DFT results

formula & system & theory & interlayer binding energy E$_{b}$ of the two sheets [J/m²] \\
\hline
MoSeTe & sheet, two layers, parallel, Se over a hollow & PET-MAD-S 1.6+D3(BJ) (machine-learned potential) & 0.429 \\
InSbSeTe$_{2}$ & sheet, 180°-twisted bilayer, Te-on-Se stacking & MACE-MPA-0+D3(BJ) (machine-learned potential) & 0.430 \\
tin ditelluride & sheet, parallel-stacked bilayer, Te on top of Te & RPBE+D3 & 0.164 \\
Y$_{2}$Te$_{2}$Se & sheet, parallel bilayer, Te-on-Y stacking & PET-OMAD-S+D3(BJ) (machine-learned potential) & 0.580 \\
SnSb2Se2Te2 & sheet, two layers, turned 180°, Te over Se & PBE+D3(BJ) & 0.422 \\
bismuth telluride & sheet, 2L, θ = 0°, Te aligned over a deeper Te atom & MACE-MPA-0+D3(BJ) (machine-learned potential) & 0.492 \\
WS2 & sheet, two layers, parallel, S over W & DFT (LDA) & 0.194 \\
SrPbPI & sheet, 180°-twisted bilayer, Pb-on-Sr stacking & rev-vdW-DF2 & 0.264 \\
germanium diselenide & sheet, 2L, θ = 180°, Se aligned over a deeper Se atom & r²SCAN+D3(BJ) & 0.303 \\
BiSbTe$_{3}$ & sheet, 2L, θ = 0°, Te aligned over a deeper Te atom & PET-OMAD-S+D3(BJ) (machine-learned potential) & 0.733 \\
cadmium chloride & sheet, 2L, θ = 180°, Cl aligned over a deeper Cl atom & PBE+D3(BJ) & 0.182 \\
gallium selenide & sheet, two monolayers stacked with a 180° twist, selenium over hollow sites & MACE-MPA-0+D3(BJ) (machine-learned potential) & 0.316 \\